First-principles data

At the r2SCAN+rVV10 level, SrCaNi2B2N2 [P21/m] shows a volume of the unit cell of 196.3 Å³ and a number of atoms in the cell of 16.
According to DFT-r2SCAN, Co$_2$FeGa [P4/mmm] has a cell volume (Z = 1) of 45.92 Å³ and a volume per atom of 11.48 Å³.
At the DFT-PBEsol level, Cs$_3$WO$_3$F$_3$ [R3] shows a unit cell volume (hexagonal axes) of 635.6 Å³ and a number of atoms in the cell of 30.
According to LC-ωPBE, BaSrBiSbO6 [R3] has a cell volume V (hexagonal axes, Z = 3) of 451.0 Å³.
According to DFT-PBEsol, B$_4$AlSb$_3$As$_2$ [Imm2] has a conventional cell volume of 352.7 Å³ and a number of formula units Z of 2.
At the r2SCAN+rVV10 level, AgInTeSe [I2$_1$2$_1$2$_1$] shows a unit cell volume of 486.6 Å³, a number of atoms in the cell of 16 and a volume per atom of 30.41 Å³.
According to DFT-PBEsol, TaWCN [R3m] has a conventional cell volume (hexagonal axes, 12 atoms) of 128.1 Å³.
At the PET-OMat-S (machine-learned potential) level, Mo$_4$V$_5$CrCo$_2$ [C2/m] shows a cell volume (24 atoms) of 326.1 Å³.